First-principles data

When calcium vanadium oxide (CaV3O6) in R3m is calculated with PBE+U, the unit-cell volume (hexagonal axes, Z = 3) is 327.0 Å³.

When niobium vanadium sulfide (Nb5VS8) in Pbam is calculated with r²SCAN, the unit-cell volume is 491.4 Å³ and the number of formula units Z is 2.

When cesium cadmium indium telluride (CsCdInTe3) in C2/c is calculated with revPBE, the unit-cell volume is 4303 Å³ and the number of formula units Z is 16.

When HfSiC2 in R3m is calculated with r²SCAN, the unit-cell volume (hexagonal axes, Z = 3) is 157.3 Å³.